{"compound": "NaBiO2", "space_group": "R-3m", "method": "r2SCAN+rVV10", "unit cell volume (hexagonal axes) [Å³]": 177.5, "number of formula units Z": 3}
{"compound": "LaAg2Pt3", "space_group": "Cmmm", "method": "HSE06 hybrid DFT", "unit cell volume [Å³]": 235.5, "number of atoms in the cell": 12, "volume per atom [Å³]": 19.62}
{"compound": "Ba3GaN3", "space_group": "R-3c", "method": "r2SCAN meta-GGA", "unit cell volume (hexagonal axes) [Å³]": 959.3, "number of formula units Z": 6}
{"compound": "MgCdSSe", "space_group": "R3m", "method": "r2SCAN meta-GGA", "volume of the unit cell (hexagonal axes, 12 atoms) [Å³]": 308.2, "volume per atom [Å³]": 25.68}
{"compound": "Nb4C3As", "space_group": "P6_3/mmc", "method": "r2SCAN meta-GGA", "conventional cell volume [Å³]": 203.7, "number of atoms in the cell": 16}
{"compound": "Li8GeO6", "space_group": "R-3", "method": "DFT (PBEsol)", "unit cell volume (hexagonal axes, Z = 3) [Å³]": 361.5}
{"compound": "Au2InSnSb2", "space_group": "R3m", "method": "HSE06 hybrid DFT", "volume of the unit cell (hexagonal axes) [Å³]": 458.9, "number of atoms in the cell": 18}
{"compound": "CrB-type LaGa", "space_group": "Cmcm", "method": "r2SCAN meta-GGA", "unit-cell volume (8 atoms) [Å³]": 224.5}
{"compound": "Mo4SSe7", "space_group": "Pm", "method": "GFN1-xTB (tight binding)", "remark": "doubtful: it relaxed to a cell whose proportions differ from the given one's by over 8%", "volume of the unit cell [Å³]": 239.5, "number of formula units Z": 1}
{"compound": "Y2Si3", "space_group": "Pnma", "method": "r2SCAN meta-GGA", "unit cell volume (20 atoms) [Å³]": 426.2}
{"compound": "Sr2La2NiW2O12", "space_group": "R-3m", "method": "PET-OMat-S (machine-learned potential)", "volume of the unit cell (hexagonal axes) [Å³]": 746.9, "number of atoms in the cell": 57, "volume per atom [Å³]": 13.10}
{"compound": "CaNiAu5As3", "space_group": "Pca21", "method": "r2SCAN meta-GGA", "unit cell volume [Å³]": 758.4, "number of formula units Z": 4}
{"compound": "Mn3Pd3Au2", "space_group": "Pmmm", "method": "r2SCAN meta-GGA", "conventional cell volume [Å³]": 123.9, "number of atoms in the cell": 8}
{"compound": "CaPuO4", "space_group": "R-3m", "method": "PET-OMat-S (machine-learned potential)", "volume of the unit cell (hexagonal axes, 18 atoms) [Å³]": 231.6}
{"compound": "AgO", "space_group": "C2/c", "method": "DFT (PBEsol)", "unit-cell volume [Å³]": 234.7, "number of atoms in the cell": 16, "volume per atom [Å³]": 14.67}
{"compound": "Cs3KH4", "space_group": "Pm-3m", "method": "PET-OMAD-S (machine-learned potential)", "unit-cell volume [Å³]": 230.1, "number of formula units Z": 1}